DFT results

Crystal, Symmetry, Theory, Remark, "Energy of mixing ΔE_mix (reference states: AgAlS₂ and AgAlO₂, both in space group I4̄2d) [meV per atom]"
Al₂Ag₂S₃O, "C2, No. 5", MACE-MPA-0 (machine-learned potential), doubtful: the cell and its end members may not have kept one structure, 12.58